DFT results

r2SCAN+rVV10 shifted to the HSE06 gap run on MoSe4Cl (P-1) finished: refractive index at long wavelengths = 2.99, electronic permittivity = 8.92, refractive index at 589 nm = 3.49, birefringence at long wavelengths = 0.455, birefringence at 589 nm = 0.745, onset of direct absorption at 1 per μm = 2.20 eV
r2SCAN+U run on Tl2PuBr6 (P21/c) finished: energy above hull = 7 meV/atom, density = 5.75 g/cm³
r2SCAN, from the Fermi surface run on B82-Zr2Al (P63/mmc) finished: mean plasma frequency = 3.91 eV
HSE06 hybrid DFT run on BaF3(001) (Pmmn), terminated by 2 F over Ba, from the bulk band edges finished: surface ionization energy = 9.77 eV
r2SCAN meta-GGA run on La5Bi2O12 (C2/m) finished: computed band gap = 0.00 eV
HSE06 hybrid DFT run on Na3NiSn3O8 (R-3m) finished: computed band gap = 0.00 eV
r2SCAN with HSE06 band edges run on BaInGaF6 (P3m1), Sn on In's site (remark: further charges may be stable) finished: zero phonon line (hole capture at charge -1) = 2.52 eV, relaxation energy (hole capture at charge -1) = 2.11 eV, mean phonon energy (hole capture at charge -1) = 27 meV, classical barrier to nonradiative capture (hole capture at charge -1) = 0.02 eV
BLYP run on Sr2CaSnO (P4/mmm) finished: formation energy = -1.70 eV/atom
r2SCAN meta-GGA run on GeNb2O6 (Cc) finished: spontaneous polarisation = 34.6 μC/cm², switching barrier upper bound = 6.1 meV/atom, polar well depth upper bound = 6.1 meV/atom, ideal switching field upper bound = 3.4 MV/cm, non-polar reference's energy above the crystal = 6.1 meV/atom
r2SCAN meta-GGA run on LaPdBN (P4/nmm) finished: absorption of a small sphere in water (400 to 700 nm) = 22 μm²/μm³, absorption of a small sphere in water (700 to 1350 nm) = 13 μm²/μm³
r2SCAN meta-GGA run on ZnScRhO4 (Imma), temperature: 300 K finished: frequency below which heat is carried in 100 nm grains (50%) = 100 cm-1, frequency below which heat is carried in 100 nm grains (90%) = 270 cm-1
r2SCAN meta-GGA run on rhombohedral samarium oxyfluoride finished: shear modulus = 66.2 GPa, Young's modulus = 172 GPa, Poisson ratio = 0.30, density = 7.23 g/cm³, hydrostatic bulk modulus = 141 GPa, universal anisotropy index = 0.26 [experiment: SmOF (phase not stated): density = 7.17 g/cm³]